First-principles data

[PBE0] bixbyite In2O3, tin-on-indium substitution paired with a carbon-on-oxygen substitution (remark: at or just beyond a band edge in HSE06): transition level ε(0/1-) measured from the VBM = 3.06 eV, transition level ε(0/1-) measured down from the CBM = 0.24 eV
[DFT-HSE06] InAsSe3 [C2/m, no. 12], arsenic self-interstitial (remark: further charges may be stable): transition level ε(1+/0) measured from the VBM = 0.83 eV, transition level ε(1+/0) measured down from the CBM = 0.05 eV